Calculated properties

Q: What does PBEsol give for SiC (P3m1)?
A: The cell volume V (Z = 5) is 103.2 Å³.

Q: What does PBEsol give for trigonal Zn3STe2 (#156)?
A: The cell volume V (12 atoms) is 299.6 Å³.

Q: What does HISS give for MgLu3O (Pm-3m)?
A: The unit-cell volume (5 atoms) is 105.0 Å³.

Q: What does r2SCAN+D3(BJ) give for tetragonal ordered V2Se0.75S0.25 (#107)?
A: The volume of the conventional unit cell is 363.3 Å³ and the number of atoms in the cell is 24.

Task: estimate the HSE06 result for TaNb2N3 (P31m).
Answer: cell volume V (12 atoms) 154.6 Å³ and volume per atom 12.88 Å³

Task: estimate the LDA result for B2 RhGa.
Answer: unit cell volume (2 atoms) 26.46 Å³ and volume per atom 13.23 Å³

Task: estimate the SevenNet-l3i5 (machine-learned potential) result for ScAlO3 (I4/mcm).
Answer: cell volume V (20 atoms) 192.1 Å³

Q: What does PBEsol give for rhombohedral TiNb2B6 (#166)?
A: The unit cell volume (hexagonal axes) is 239.2 Å³ and the number of formula units Z is 3.

Q: What does r2SCAN give for cubic CsPaO3 (#221)?
A: The cell volume is 86.95 Å³ and the number of atoms in the cell is 5.

Q: What does PET-MAD-S 1.6 (machine-learned potential) give for trigonal In2CCl2 (#164)?
A: The cell volume V is 100.7 Å³ and the number of atoms in the cell is 5.

Q: What does PBEsol give for monoclinic Au6Ag2Zn3 (#12)?
A: The cell volume V is 353.5 Å³, the number of formula units Z is 2 and the volume per atom is 16.07 Å³.

Q: What does GFN1-xTB (tight binding) give for rock-salt aluminium arsenide?
A: The unit cell volume (8 atoms) is 132.6 Å³ and the volume per atom is 16.57 Å³.

Q: What does LDA give for trigonal YAgTe2 (#164)?
A: The cell volume V is 104.8 Å³, the number of formula units Z is 1 and the volume per atom is 26.21 Å³.

Q: What does SevenNet-l3i5 (machine-learned potential) give for rhombohedral Na2Sr6BiSbO12 (#148)?
A: The conventional cell volume (hexagonal axes) is 1020 Å³, the number of atoms in the cell is 66 and the volume per atom is 15.46 Å³.

Q: What does PBE give for GaAlN2 (Pmn21)?
A: The cell volume V is 89.52 Å³ and the number of atoms in the cell is 8.

Q: What does r2SCAN+rVV10 give for orthorhombic Ti4CuN2 (#63)?
A: The unit-cell volume is 333.8 Å³ and the number of formula units Z is 4.

Task: estimate the r2SCAN result for monoclinic Li2Ti3NbN6 (#12).
Answer: unit-cell volume 228.2 Å³ and number of formula units Z 2

Task: estimate the r2SCAN result for L12 Ag3Mg (#221).
Answer: volume of the unit cell (Z = 1) 69.88 Å³

Q: What does SevenNet-0 (machine-learned potential) give for LuPd4In (F-43m)?
A: The unit cell volume is 433.4 Å³, the number of formula units Z is 4 and the volume per atom is 18.06 Å³.

Q: What does r2SCAN+rVV10 give for orthorhombic ZrGeTe3Se (#36)?
A: The volume of the conventional unit cell is 700.1 Å³ and the number of atoms in the cell is 24.

Q: What does r2SCAN give for orthorhombic Sr3Rh2Sn7 (#65)?
A: The unit-cell volume (24 atoms) is 637.7 Å³ and the volume per atom is 26.57 Å³.

Q: What does LDA give for tetragonal Y2ScAg (#99)?
A: The unit cell volume is 96.56 Å³ and the number of atoms in the cell is 4.

Task: estimate the r2SCAN+U result for monoclinic K2MnBr2F4 (#12).
Answer: volume of the unit cell (18 atoms) 383.6 Å³

Q: What does r2SCAN give for monoclinic Sc8Te3Se9 (#5)?
A: The unit-cell volume is 1032 Å³ and the number of formula units Z is 2.